Computed values

Within MACE-MPA-0 (machine-learned potential), LaLuSc₂O₆ (P3̄m1, No. 164) is found to have a conventional cell volume (10 atoms) of 141.9 Å³ and a volume per atom of 14.19 Å³.